When WSeTe on WSSe is calculated with r²SCAN+rVV10, the binding energy is 17.9 meV/Å², the spacing is 3.77 Å and the interface dipole is -0.0324 eV.
When a CH/PtO2 van der Waals heterostructure is calculated with r²SCAN+rVV10 (remark: unreliable, as it has next to no gap), the binding energy is 15.7 meV/Å² and the spacing is 2.32 Å.
When a HfS2/TeO2 van der Waals heterostructure is calculated with r²SCAN+rVV10, the binding energy is 14.5 meV/Å², the spacing is 3.05 Å and the interface dipole is 0.0468 eV.
We ran r²SCAN+rVV10 on a WSeS/PtSe2 van der Waals heterostructure and found that its binding energy is 16.03 meV/Å², its spacing is 3.398 Å and its interface dipole is -0.009 eV.